Simulation summary

compound & symmetry & method & result \\
\hline
Ac(NO3)2Br & C2/c & r2SCAN with spin–orbit coupling & valence-band spin-splitting energy 0.00 meV; spin-splitting parameter α of the valence band 0.00 eV Å; conduction-electron spin splitting 0.00 meV; k-linear conduction-band spin-splitting coefficient 0.00 eV Å \\
cadmium zirconium tungsten oxide CdZrWO6 & P4_2nm & r2SCAN with spin–orbit coupling & valence-band spin-splitting energy 0.00 meV; conduction-electron spin splitting 3 meV \\
C16H12BClN2 & P2_1 & r2SCAN with spin–orbit coupling & valence-band spin-splitting energy 0.00 meV; conduction-electron spin splitting 0.00 meV \\
Cs2ZrI5Br & I4mm & r2SCAN with spin–orbit coupling & valence-band spin-splitting energy 0.00 meV; spin-splitting parameter α of the valence band 0.10 eV Å; conduction-electron spin splitting 0.00 meV \\